According to r2SCAN+rVV10, UCl2F (Cmcm, no. 63) has a ΔEf of -2.83 eV atom⁻¹.
At the DFT (PBEsol) level, GaZnFe2 (I4/mmm, no. 139) shows a ΔEf of -0.07 eV atom⁻¹.
According to r2SCAN meta-GGA, Zn2YbLa (Fm-3m, no. 225) has a ΔEf of -0.36 eV atom⁻¹.
At the r2SCAN meta-GGA level, SnAg2BeTe3Se (P1, no. 1) shows a ΔEf of -0.29 eV atom⁻¹.
At the r2SCAN-L level, Hf3Zr3PtPd (R-3) (2 + 2 superlattice) (remark: doubtful: it includes the strain energy of another functional's geometry) shows a ΔEf of -0.38 eV atom⁻¹.
According to r2SCAN meta-GGA, PbAgCs2F6 (Fm-3m, no. 225) has a ΔEf of -2.40 eV atom⁻¹.
At the revPBE level, CoLuC2 (Amm2, no. 38) shows a ΔEf of -0.28 eV atom⁻¹.
According to MS-B86bl, Al2Ga2PAs3 (Pmm2) has a ΔEf of -0.46 eV atom⁻¹.